Ba2ZnCuAl6 (R-3m) by HISS => cell volume V (hexagonal axes, Z = 3) 701.3 Å³
Mg-Zr-In compound MgZrIn6 (P4/mmm) by r2SCAN meta-GGA => cell volume V 184.1 Å³, number of atoms in the cell 8
Na3Li(SO4)2·6H2O (R3c) by r2SCAN meta-GGA => cell volume V (hexagonal axes) 1822 Å³, number of formula units Z 6
MgCu2SnTe3Se (Cm) by r2SCAN meta-GGA => cell volume V 454.4 Å³, number of atoms in the cell 16, volume per atom 28.40 Å³
Lu2ZnSi2 (Immm) by DFT (PBEsol) => cell volume V (10 atoms) 183.1 Å³, volume per atom 18.31 Å³
ScAlO3 (Cm) by MACE-MPA-0 (machine-learned potential) => cell volume V 228.5 Å³, number of formula units Z 4, volume per atom 11.43 Å³
Mg5ZnS2Te4 (P3m1) by DFT (PBEsol) (remark: doubtful) => cell volume V (12 atoms) 343.4 Å³, volume per atom 28.61 Å³
zinc cadmium indium sulfide Zn2Cd3In2S8 (F222) by r2SCAN meta-GGA => cell volume V 1445 Å³, number of atoms in the cell 60
Sc6In2B (Fm-3m) by r2SCAN meta-GGA => cell volume V (Z = 4) 779.8 Å³, volume per atom 21.66 Å³
TiMoGe2Si2 (F222) by PET-OMat-S (machine-learned potential) => cell volume V 352.7 Å³, number of atoms in the cell 24
indium gallium aluminum antimonide InGaAlSb3 (P3m1) by PET-OMat-S (machine-learned potential) => cell volume V 193.5 Å³, number of atoms in the cell 6
cesium copper iodide CsCu2I3 (Cmcm) by AM05 => cell volume V (24 atoms) 862.1 Å³
iron ruthenium boride Fe2RuB3 (R32) by DFT (PBEsol) => cell volume V (hexagonal axes, 18 atoms) 156.1 Å³
Sr3Nb2CS4 (P2/c) by r²SCAN+rVV10 => cell volume V (Z = 8) 1797 Å³
La3Pt2Cu4 (C2/m) by BEEF-vdW => cell volume V (18 atoms) 395.0 Å³
calcium hafnium oxide Ca4Hf3O10 (I4/mmm) by r2SCAN meta-GGA => cell volume V 465.7 Å³, number of formula units Z 2
SrCaSnZrO6 (F-43m) by r2SCAN meta-GGA (remark: doubtful) => cell volume V 546.4 Å³, number of formula units Z 4
L12 FePd3 (Pm-3m) by EAM (force field) => cell volume V (4 atoms) 56.13 Å³, volume per atom 14.03 Å³
Fr3As (P63/mmc) by PET-MAD-S 1.6 (machine-learned potential) => cell volume V (8 atoms) 424.5 Å³
magnesium cobalt manganese oxide Mg3CoMn6O16 (P3m1) by SevenNet-l3i5 (machine-learned potential) (remark: not the ground state) => cell volume V (26 atoms) 277.9 Å³, volume per atom 10.69 Å³
Ag-Au-Al compound AgAuAl2 (P-1) by r2SCAN meta-GGA => cell volume V 270.8 Å³, number of formula units Z 4
K2Te (Fm-3m) by r2SCAN meta-GGA => cell volume V (Z = 4) 547.8 Å³
RbBrCl2 (P6222) by r2SCAN meta-GGA => cell volume V 737.5 Å³, number of atoms in the cell 12, volume per atom 61.46 Å³
Mg2CdZnSe3S (Cm) by vdW-DF-C09 => cell volume V 405.0 Å³, number of formula units Z 2, volume per atom 25.31 Å³